DFT results

trigonal ordered Ga0.5Al0.5N (space group P3m1, #156), hole-type charge carriers
functional: HSE06 + spin-orbit coupling
maximum PF/τ at 300 K: 13 ×10¹⁰ W/(m K² s)
maximum PF/τ at 600 K: 40 ×10¹⁰ W/(m K² s)
maximum PF/τ at 900 K: 67 ×10¹⁰ W/(m K² s)

Ag2MoO4 (space group Fd-3m), holes
functional: HSE06 + spin-orbit coupling
maximum PF/τ at 300 K: 12 ×10¹⁰ W/(m K² s)
maximum PF/τ at 600 K: 24 ×10¹⁰ W/(m K² s)
maximum PF/τ at 900 K: 27 ×10¹⁰ W/(m K² s)

CuPt-ordered In0.5Ga0.5P, electron transport
functional: r2SCAN + spin-orbit coupling
maximum PF/τ at 300 K: 6.4 ×10¹⁰ W/(m K² s)
maximum PF/τ at 600 K: 24 ×10¹⁰ W/(m K² s)
maximum PF/τ at 900 K: 49 ×10¹⁰ W/(m K² s)

triclinic RuSi4P4 (space group P1, #1), hole-type charge carriers
functional: r2SCAN + spin-orbit coupling
maximum PF/τ at 300 K: 14 ×10¹⁰ W/(m K² s)
maximum PF/τ at 600 K: 38 ×10¹⁰ W/(m K² s)
maximum PF/τ at 900 K: 55 ×10¹⁰ W/(m K² s)

trigonal Ba3Ge6O9N4 (space group P3, #143), hole-type charge carriers
functional: r2SCAN + spin-orbit coupling
remark: The holes are so heavy that they may hop rather than move in bands, which the calculation assumes
maximum PF/τ at 300 K: 5.7 ×10¹⁰ W/(m K² s)
maximum PF/τ at 600 K: 4.6 ×10¹⁰ W/(m K² s)
maximum PF/τ at 900 K: 3.8 ×10¹⁰ W/(m K² s)

α'-Sr2SiO4, hole-type charge carriers
functional: HSE06 + spin-orbit coupling
maximum PF/τ at 300 K: 14 ×10¹⁰ W/(m K² s)
maximum PF/τ at 600 K: 24 ×10¹⁰ W/(m K² s)
maximum PF/τ at 900 K: 27 ×10¹⁰ W/(m K² s)